Computed values

crystal, space group, case, theory, remark, result
Cs3CdH5, I4/mcm, -, r2SCAN+SOC, -, spin splitting of the valence band 0.00 meV; k-linear spin-splitting coefficient of the valence band 0.00 eV Å; spin splitting ΔCB 0.00 meV; spin-splitting parameter α of the conduction band 0.00 eV Å
monoclinic dysprosia, -, "V_Dy, 4i site at (0.19, 0, 0.14)", DFT-HSE06, 4f levels left out, trap level Et − Ev (-1/-2) 1.33 eV; trap depth Ec − Et (-1/-2) 4.23 eV; trap level Et − Ev (-2/-3) 1.40 eV; trap depth Ec − Et (-2/-3) 4.15 eV
Ge₃SiC₄, Pm, -, optB88-vdW, -, formation enthalpy 0.8 eV per atom
FeAl₆(111) on top of Ru(0001), -, -, r2SCAN+rVV10, -, work of separation 4.33 J m⁻²; minimum interfacial distance 2.38 Å; ΔΦ (film relative to the substrate) -0.819 eV